Simulation summary

Q: What does r2SCAN+rVV10 give for monoclinic C12H10N4 (P2_1/c)?
A: The a-axis electron effective mass is 4.9 m₀ and the electron effective mass along c is 48 m₀.